Calculated properties

| compound | space group | system | functional | remark | result |
|---|---|---|---|---|---|
| SrNiF6 | R-3m | Nd on Sr's site | r²SCAN with HSE06 band edges | further charges may be stable | zero-phonon line energy E_ZPL for capture of a hole by the defect with charge 0 2.29 eV; E_rel (h⁺ capture at q = 0) 1.07 eV; mean phonon energy ħω for hole capture at q = 0 46 meV; lower bound on the electron–phonon coupling strength (Huang–Rhys S) for hole capture at defect charge 0 23.4; classical barrier ΔE_b for non-radiative hole capture in the 0 charge state 0.35 eV; emission peak energy for radiative hole capture in charge state 0 1.22 eV |
| hexagonal BaCuSb | P63/mmc | (10-10)-plane biaxial strain: +0.5% | CHGNet 0.3.0+D3(BJ) (machine-learned potential) | - | mean atomic volume 28 A^3/atom |
| monoclinic KLiNpCl5 | C2/c | - | r²SCAN+rVV10 | - | saturation magnetisation μ_0M_s 0.20 T |
| cubic Ti6ZnGa | Pm-3 | (001)-plane biaxial strain: +1.5% | SOGGA | - | mean atomic volume 16 A^3/atom |